Simulation summary

According to r2SCAN, monoclinic ordered Ge0.4375Si0.5625 (Pm, monoclinic) (for T = 300 K) has a frequency below which heat is carried (50%) of 51 cm-1 and a frequency below which heat is carried (90%) of 109 cm-1.
At the r2SCAN level, trigonal K2GeF6 (for T = 300 K) shows a frequency below which heat is carried (50%) of 60 cm-1 and a frequency below which heat is carried (90%) of 338 cm-1.
According to r2SCAN+rVV10, tetragonal magnesium gallium telluride (MgGa2Te4) (I-42m, tetragonal) (for T = 600 K) has a frequency below which heat is carried (50%) of 37 cm-1 and a frequency below which heat is carried (90%) of 73 cm-1.
According to r2SCAN, monoclinic double perovskite Sr2CaMoO6 (for T = 300 K) has a frequency below which heat is carried (50%) of 53 cm-1 and a frequency below which heat is carried (90%) of 222 cm-1.